DFT results

According to rev-vdW-DF2, trigonal NbSe2Te2W [No. 156] has a unit cell volume (Z = 1) of 141.4 Å³. According to r²SCAN, rhombohedral La9Ni2Te8 [No. 166] has a unit cell volume (hexagonal axes) of 1813 Å³ and a number of formula units Z of 3. According to GGA-PBEsol, Ga3Y4BN8 [P3m1] has a unit cell volume (16 atoms) of 223.8 Å³ and a volume per atom of 13.99 Å³. According to GGA-PBEsol, SrClBr [P21/m] has a unit cell volume of 190.1 Å³ and a number of formula units Z of 2. According to r²SCAN, YPd [Cmcm] has a unit cell volume (Z = 4) of 179.0 Å³. According to PET-OMAD-S (machine-learned potential), orthorhombic RuW [No. 51] has a unit cell volume of 58.02 Å³ and a number of atoms in the cell of 4. According to GGA-PBEsol, Na5SbS4Br2 [Amm2] has a unit cell volume of 645.4 Å³ and a number of formula units Z of 2. At the r2SCAN+U+rVV10 level, Li7W5O16 [P1] shows a unit cell volume (28 atoms) of 288.1 Å³.